First-principles data

Task: estimate the r²SCAN result for Ru-99 Mossbauer data on Ta3Ru5 intermetallic [Pbam, no. 55].
Answer: mean isomer shift against Ru metal -0.08 mm/s